Computed values

Nb2PtTe6 in C2/m by r2SCAN+rVV10 => shear modulus 16.7 GPa, Young's modulus 42.9 GPa, Poisson ratio 0.29, density 7.74 g/cm³, hydrostatic bulk modulus 29.4 GPa, universal anisotropy index 2.8
MgMnSe2 in P-4m2, (112) surface, ending in MgMnSe2 over MgMnSe2 by r2SCAN+rVV10 => outer atoms move out from slab middle (Se) 0.14 Å, outer atoms move out from slab middle (Mn) -0.48 Å, outer atoms move out from slab middle (Mg) -0.44 Å
AlInTe₃ in No. 11, +3.6% shear strain between [010] and [001] by HSE06+D3 => lowest optical phonon at the zone centre (negative if imaginary) 15.20 cm⁻¹
C₁₅H₁₅NO in No. 4 by r2SCAN+rVV10 => energy above hull 196 meV/atom, cohesive energy 5.00 eV/atom, density 1.29 g/cm³
K6MnS4 in P63mc, at 300 K by r2SCAN+rVV10 => lattice thermal conductivity within one 100 nm grain (a) 1.0 W/(m K), lattice thermal conductivity within one 100 nm grain (b) 1.0 W/(m K), lattice thermal conductivity within one 100 nm grain (c) 1.1 W/(m K)
double perovskite Bi₂MnNiO₆ in No. 14 by r2SCAN+U => electron effective mass 0.73 electron masses
Cl₈InPaTl₂ in No. 10 by r2SCAN+rVV10 shifted to the HSE06 gap => refractive index at 589 nm (at 23° from c) 1.95, refractive index at 589 nm (at 40° from a) 2.05, refractive index at 589 nm (along b) 2.16
MoPd₃Zr₄ in No. 123 by r²SCAN => mean Bader basin volume (Zr) 14.7 Å³, mean Bader basin volume (Mo) 21.8 Å³, mean Bader basin volume (Pd) 22.7 Å³
HgNa₂O₂ in No. 139, -1% uniaxial strain along [100] by PET-OMAD-S+D3(BJ) (machine-learned potential) => energy relative to the unstrained cell 0.335 meV/atom, uniaxial stress, positive in tension -0.710 GPa
BrCaI₂K(010) in No. 11, 9.2 Å film by PET-MAD-S 1.6 (machine-learned potential) => surface energy 0.22 J/m²
modified-fluorite O₂Ru by optB86b-vdW => spin moment of Ru 0.00 μB
tetragonal W₂B (001)/hexagonal Al₅C₃N (0001) by r2SCAN+rVV10 (remark: this method failed a lab check: work of separation) => work of separation 2.71 J/m²
amorphous Ta90Ti10 oxide by r2SCAN with HSE06's shift (remark: a learned potential made the glass) => computed Tauc gap 4.556 eV, refractive index at 633 nm 2.130
AsCa₄NTe in No. 63, neutral calcium monovacancy, site 4c at 0 0.4 0.25, Ca-rich by r2SCAN+rVV10 => unrelaxed formation energy 4.47 eV, change of net moment 0.0 μB
C46H54Si2 in P-1, at 2 GPa by HSE06+D3(BJ) => lowest optical phonon at the zone centre (negative if imaginary) 35.66 cm⁻¹
AsAuGe in No. 5 by r²SCAN => vibrational free energy (50 K) 29 meV/atom, vibrational free energy (100 K) 25 meV/atom, vibrational free energy (200 K) 4 meV/atom, vibrational free energy (298 K) -28 meV/atom, vibrational free energy (600 K) -168 meV/atom, vibrational free energy (1000 K) -413 meV/atom
Fe3AuAl4 in P4/mmm by r²SCAN => field gradient Vzz (Al) -0.66 ×10²¹ V/m², field gradient's asymmetry (Al) 0.19, quadrupole coupling size (Al) 2.34 MHz, highest NQR line (Al) 0.697 MHz
tetragonal InGaP₂ (112) [zincblende (110)]/orthorhombic LaFeO₃ (100) heterointerface by r2SCAN+rVV10 with HSE06 band edges => valence offset (film less substrate) 2.36 eV, conduction offset (film less substrate) 0.482 eV
FePd2Au in R3m by r²SCAN => sizes of spin moments (with spin-orbit coupling, Fe) 3.33 μB, sizes of spin moments (with spin-orbit coupling, Pd) 0.29 μB, net spin moment (with spin-orbit coupling) 3.80 μB per formula unit
BiIn₂Pd₈ in No. 12 by r²SCAN => interband ε2 (0.5 eV) 75, interband ε2 (0.75 eV) 39, interband ε2 (1 eV) 27, interband ε2 (1.25 eV) 22, interband ε2 (1.5 eV) 20, interband ε2 (2 eV) 15
Au₃Cu₄Ga₄ in No. 1 by r²SCAN => plasma frequency 5.94 eV, rms Fermi velocity 8.67 ×10⁵ m/s, resistivity times mean free path 13.0 ×10⁻¹⁶ Ω m², lowest plasma frequency 5.16 eV, highest plasma frequency 6.64 eV, resistivity times mean free path along best axis 10.5 ×10⁻¹⁶ Ω m²
B5N3AsP in Amm2 by BEEF-vdW (remark: doubtful: it includes the strain energy of another functional's geometry) => energy of mixing from B5N3P2 and B5N3As2 in the Cm structure 17.04 meV/atom
AlGaPt₆ in No. 166, 2 + 2 superlattice by r²SCAN => formation energy -0.60 eV per atom
CoLa₄Zn₂ in No. 11 by r²SCAN => electrons per atom (filled shells, Zn 3d) 9.9, band centre from the Fermi level (filled shells, Zn 3d) -7.10 eV